Calculated properties

C1 Cd1 Hf3 in Cmcm / r²SCAN / density of states within about 0.2 eV of the Fermi level 0.486 states/eV per atom
Al1 Y1 Zn1 in P63/mmc, -3.6% biaxial strain in the (0001) plane / N12-SX (remark: doubtful: the average over energy may be far from the value at the Fermi level itself, and can even change the other way) / density of states within about 0.2 eV of the Fermi level 0.419 states/eV per atom
Hf1 N4 Nb2 Ta1 in P4mm / r²SCAN+SOC / density of states within about 0.2 eV of the Fermi level 0.405 states/eV per atom
As1 Au1 Sr1 in P-6m2, +0.8% biaxial strain in the (0001) plane / DFT-LDA / density of states within about 0.2 eV of the Fermi level 0.050 states/eV per atom / energy relative to the unstrained cell 1.790 meV/atom / mean in-plane stress, positive in tension 1.658 GPa
Ni3 Pt1 in I4/mmm, (100) surface, 3.6 Å film / r²SCAN / density of states within about 0.2 eV of the Fermi level 1.197 states/eV per atom / spin polarisation near the Fermi level -70.76 % / largest spin moment on one atom 0.986 μB
AlB2-type ScZn2 / r²SCAN / density of states within about 0.2 eV of the Fermi level 0.594 states/eV per atom / mean Fermi velocity 5.313 10⁵ m/s / Drude plasma energy (mean over directions) 5.689 eV / Drude plasma energy (in the basal plane) 4.897 eV / Drude plasma energy (along c) 7.009 eV / resistivity times mean free path, ρλ (mean over directions) 9.858 10⁻¹⁶ Ω m²
Al2 Co1 Cu1 Ni1 in P3m1, at 6 GPa / DFT-LDA / density of states within about 0.2 eV of the Fermi level 0.539 states/eV per atom
tungsten phosphide in P-6m2 / optB88-vdW / density of states within about 0.2 eV of the Fermi level 0.409 states/eV per atom / mean Fermi velocity 6.406 10⁵ m/s / energy relative to the Pnma structure -25.60 meV/atom
Ir2 Pt1 in I4/mmm, (100) surface, 5.5 Å film / GGA-PBEsol / density of states within about 0.2 eV of the Fermi level 1.712 states/eV per atom
Te1 Zr2 in Cmcm, -3% biaxial strain in the (010) plane / GGA-PBEsol / density of states within about 0.2 eV of the Fermi level 0.686 states/eV per atom / energy relative to the unstrained cell 23.15 meV/atom / mean in-plane stress, positive in tension -6.058 GPa
Ti2PdRh5 in I4/mmm / LAK / density of states within about 0.2 eV of the Fermi level 0.737 states/eV per atom
Co1 In1 Sc3 in P63/mmc / HSE / density of states within about 0.2 eV of the Fermi level 0.638 states/eV per atom
ordered Zr2.5Ti0.5Zn2 in P4/mmm, (110) surface, 4.6 Å film / optB88-vdW / density of states within about 0.2 eV of the Fermi level 1.052 states/eV per atom
Ga1 Re3 in Fm-3m, on the lattice of Mn3Ga / PBEsol+SOC / density of states within about 0.2 eV of the Fermi level 0.862 states/eV per atom
Ni2 Pb1 Sc2 in Immm / optB88-vdW / density of states within about 0.2 eV of the Fermi level 0.645 states/eV per atom
Co1 Rh4 V4 in I4/mmm / HSE / density of states within about 0.2 eV of the Fermi level 0.617 states/eV per atom